DFT results

## Zr6NiTe2 (P-62m)
SevenNet-0 (machine-learned potential) results
unit cell volume: 192.2 Å³
number of atoms in the cell: 9